Crystal & Space group & Method & Remark & Result & experiment \\
\hline
Ni$_{16}$GaSi$_{31}$ & I$\bar{4}$3m, no. 217 & DFT (LDA) & - & density 5.09 g/cc; E$_{hull}$ (compound itself excluded from the hull) -3 meV per atom; density of states at the Fermi level 0.28 per eV per atom & - \\
BeF2 & P6222 & DFT (r2SCAN) & - & density 2.15 g/cc & BeF2 (amorphous): density 1.986 g/cm³ (298 K) \\
Mg$_{4}$TeSe$_{3}$ & R$\bar{3}$m, no. 166 & r²SCAN+rVV10 & - & density 4.42 g/cc; E$_{hull}$ (compound itself excluded from the hull) 34 meV per atom; cohesive energy per atom 3.56 eV atom⁻¹ & - \\
Ta$_{11.1}$Ti$_{8.6}$Si$_{7.1}$Nb$_{4}$O$_{69.2}$ glass & - & r²SCAN+rVV10 & a learned potential made the glass & density 4.864 g/cc; modulus of elasticity 85.604 GPa; average number of nearest neighbors per cation 5.071; mean bond length ⟨d⟩ 1.869 Å; ΔE$_{f}$ -3.039 eV atom⁻¹ & - \\